DFT results

| crystal | space group | functional | remark | magnetic moment [μB per formula unit] |
|---|---|---|---|---|
| CsRb2Br2Cl | I4/mmm | r²SCAN+rVV10 | - | 0.00 |
| LiAlC | Pnma | DFT (r2SCAN) | - | 0.00 |
| Zr3Nb2GaAl3 | P-3m1 | DFT (r2SCAN) | the magnetic order is undecided | 0.70 |
| SrCaBi6 | Fm-3m | r²SCAN+rVV10 | - | 0.00 |